r²SCAN run on AlCrS3 (space group Pnma), at 300 K finished: lattice thermal conductivity = 23 W/(m K), isotopically pure κ_ph = 23 W/(m K), lattice thermal conductivity including grain-boundary scattering (100 nm grains) = 11 W/(m K), thermal diffusivity α (lattice only) = 14 mm²/s, volumetric specific heat at constant volume = 1.71 MJ/(m³ K), heat-capacity-weighted anharmonic phonon linewidth as a percentage of frequency = 0.45
r²SCAN run on Zr4CuP (space group P4/mcc) finished: SC gap = 0.10 meV, superconducting London penetration depth = 78 nm, SC coherence length (ξ) = 430 nm, γ (with electron-phonon mass enhancement) = 14 mJ/(K² mol of formula units), N_↑(E_F) + N_↓(E_F) = 0.68 per eV per atom, ħω_p = 3.1 eV
r2SCAN+rVV10 run on CdI2-type CoBr2 finished: C33 = 28.2 GPa, C44 = 7.0 GPa, C66 = 23.1 GPa
r²SCAN run on NaTaWN4 (space group P21/m) finished: average volume per atom = 13 A^3/atom
r2SCAN with HSE06 band edges run on Rb2ZnH4 (space group Pnma), Cu at the Zn position (CuZn) finished: zero-phonon line for electron capture in charge state +1 = 2.68 eV, relaxation energy for electron capture in charge state +1 = 1.49 eV, PL peak position for radiative electron capture by the +1 charge state = 1.19 eV, emission linewidth at room temperature for electron capture by the +1 charge state = 0.96 eV
GGA-PBEsol run on Ca4GeSe5 (space group I4) finished: static relative permittivity = 22
r²SCAN run on HfMnAu4 (space group P4/mmm) finished: electronic DOS at the Fermi energy = 0.34 per eV per atom
r2SCAN + spin-orbit coupling run on CdUO4 (space group R-3m) finished: spin-splitting energy ΔE (VB) = 0.00 meV, VB spin-splitting coefficient α = 0.00 eV Å, conduction-band spin splitting = 0.00 meV, spin-splitting parameter α of the conduction band = 0.00 eV Å
r²SCAN run on CoSbS (space group P213) finished: mean force-constant self-term for Co = 205 N/m, mean force-constant self-term for Sb = 195 N/m, mean force-constant self-term for S = 165 N/m
r²SCAN run on YRu4Si2 (space group P42/mnm) finished: magnetization M = 0.0 Bohr magnetons per atom
HSE run on Ge3Si3C2 (space group R3m) finished: calculated bandgap = 0.0 eV
r²SCAN run on Ag2Al2TeS3 (space group C2) (remark: signs depend on the cell's orientation) finished: Pockels coefficient r32 = 2.29 pm/V, Pockels coefficient r43 = 2.05 pm/V, Pockels coefficient r52 = 1.76 pm/V, Pockels coefficient r41 = 1.55 pm/V, Pockels coefficient r63 = 1.47 pm/V, Pockels coefficient r22 = 1.03 pm/V
r²SCAN run on Zn2SeS (space group P-4m2), 4 + 4 superlattice finished: κ_lat ⊥ c at room temperature = 14.95 W/(m K), c-axis lattice thermal conductivity at room temperature = 11.21 W/(m K), κ_l,avg (300 K, no isotope scattering) = 14.39 W/(m K)
GFN1-xTB (tight binding) run on In6P3As2Sb (space group Pmm2) finished: average volume per atom = 28 A^3/atom
r²SCAN run on Y6Cu5Ag (space group Cmmm) finished: reflectance at a wavelength of 450 nm = 34 %, reflectance at a wavelength of 550 nm = 38 %, reflectance at a wavelength of 633 nm = 49 %, reflectance at a wavelength of 650 nm = 54 %
GGA-PBEsol run on NdP5 (space group P21/m), (001) surface, 10.4 Å film (remark: doubtful: the result may owe much to the strain of another method's geometry) finished: E_surf = 1.0 J m-2